{"compound": "calcium orthostannate (Ca2SnO4)", "space_group": "Pbam, No. 55", "system": "CB electrons", "method": "HSE06 + spin-orbit coupling", "peak τ-scaled power factor σS²/τ at 300 K [×10¹⁰ W/(m K² s)]": 2.6, "peak τ-scaled power factor σS²/τ at 600 K [×10¹⁰ W/(m K² s)]": 7.2, "peak τ-scaled power factor σS²/τ at 900 K [×10¹⁰ W/(m K² s)]": 13}
{"compound": "DyGaO3", "space_group": "Pnma", "method": "r2SCAN+U", "bulk modulus B [GPa]": 205}
{"compound": "Fr2USe4", "space_group": "I4/mmm", "method": "r2SCAN+rVV10 shifted to the HSE06 gap", "theoretical E_onset − Eg [eV]": 0.02, "E_onset (direct absorption, α = 10/μm) [eV]": 1.07, "direct contribution to the absorption coefficient at 589 nm [per μm]": 18, "ideal solar cell efficiency for a 0.5 μm thick absorber with direct absorption only [%]": 30.1}
{"compound": "sodium selenate (Na2SeO4)", "space_group": "Cmcm, No. 63", "method": "HSE06", "theoretical minimum direct energy gap [eV]": 5.72, "theoretical Eg (with SOC) [eV]": 5.57}
{"compound": "HfVW", "space_group": "Imma", "system": "(211) surface", "method": "r2SCAN", "specific surface energy [J/m²]": 2.7}
{"compound": "AsSc4Se3Te", "space_group": "P-1, No. 2", "system": "44% unlike-species pairs, P-1 ordering", "method": "PBEsol", "electronic density of states near the Fermi level (within about 0.4 eV) [states/eV per atom]": 0.320, "energy relative to the ordered Cm structure [meV atom⁻¹]": -7.635}
{"compound": "Cl2Sr2Te", "space_group": "P-3m1, No. 164", "method": "r2SCAN+rVV10 shifted to the HSE06 gap", "E_onset (direct absorption, α = 1/μm) [eV]": 4.35, "theoretical E_onset − Eg [eV]": 0.48, "E_onset (direct absorption, α = 10/μm) [eV]": 4.47, "direct contribution to the absorption coefficient at 589 nm [per μm]": 0.00, "ideal solar cell efficiency for a 0.5 μm thick absorber with direct absorption only [%]": 0.0}
{"compound": "LaEu2PdPt2Pb3", "space_group": "Amm2", "method": "r2SCAN", "EFG asymmetry (La)": 0.99, "absolute value of eQV_zz/h at the lanthanum nucleus [MHz]": 22.7, "La NQR frequency ν_NQR (highest line) [MHz]": 4.35, "principal EFG component Vzz at the Eu site [×10²¹ V/m²]": 4.65}